Br6 Cd1 Os1 (space group C2/m, monoclinic)
functional: r²SCAN+rVV10
electrons per atom (filled shells, Cd 4d): 10
band centre from the valence band top (filled shells, Cd 4d): -8.12 eV
electrons per atom (filled shells, Os 5d): 6.3
band centre from the valence band top (filled shells, Os 5d): -2.95 eV
electrons per atom (filled shells, Br 4p): 5.3
band centre from the valence band top (filled shells, Br 4p): -2.57 eV

ZrPdAgAl (space group F-43m)
functional: r²SCAN
electrons per atom (filled shells, Zr 4d): 3.1
band centre from the Fermi level (filled shells, Zr 4d): -2.46 eV
electrons per atom (filled shells, Pd 4d): 9.2
band centre from the Fermi level (filled shells, Pd 4d): -3.54 eV
electrons per atom (filled shells, Ag 4d): 9.7
band centre from the Fermi level (filled shells, Ag 4d): -5.69 eV

Ir2 La1 O6 (space group P-31m, trigonal)
functional: r²SCAN
electrons per atom (filled shells, La 5d): 1.0
band centre from the valence band top (filled shells, La 5d): -4.46 eV
electrons per atom (filled shells, La 4f): 0.2
band centre from the valence band top (filled shells, La 4f): -3.02 eV
electrons per atom (filled shells, Ir 5d): 6.5
band centre from the valence band top (filled shells, Ir 5d): -3.72 eV

litidionite (KNaCuSi4O10)
functional: r²SCAN+U
electrons per atom (filled shells, K 3p): 6.0
band centre from the valence band top (filled shells, K 3p): -11.87 eV
electrons per atom (filled shells, Cu 3d): 9.2
band centre from the valence band top (filled shells, Cu 3d): -2.82 eV
electrons per atom (filled shells, Si 3p): 0.9
band centre from the valence band top (filled shells, Si 3p): -5.21 eV

Ca6Ga2N (space group Fm-3m)
functional: r²SCAN
electrons per atom (filled shells, Ga 4s): 1.7
band centre from the Fermi level (filled shells, Ga 4s): -5.50 eV
electrons per atom (filled shells, Ga 4p): 3.4
band centre from the Fermi level (filled shells, Ga 4p): -0.84 eV
electrons per atom (filled shells, N 2p): 4.9
band centre from the Fermi level (filled shells, N 2p): -2.79 eV

As2 Ca1 O8 Zn2 (space group P-1, triclinic)
functional: r²SCAN
electrons per atom (filled shells, Zn 3d): 9.9
band centre from the valence band top (filled shells, Zn 3d): -3.93 eV
electrons per atom (filled shells, As 4s): 0.5
band centre from the valence band top (filled shells, As 4s): -8.33 eV
electrons per atom (filled shells, As 4p): 1.2
band centre from the valence band top (filled shells, As 4p): -4.49 eV

Ba6 I3 N1 Se2 (space group C2/m, monoclinic)
functional: r²SCAN+rVV10
electrons per atom (filled shells, I 5p): 5.6
band centre from the Fermi level (filled shells, I 5p): -5.39 eV

As1 Mn1 Nd1 O1 (space group P4/nmm, tetragonal)
functional: r²SCAN
electrons per atom (filled shells, As 4p): 4.3
band centre from the valence band top (filled shells, As 4p): -2.71 eV
electrons per atom (filled shells, O 2p): 4.8
band centre from the valence band top (filled shells, O 2p): -3.83 eV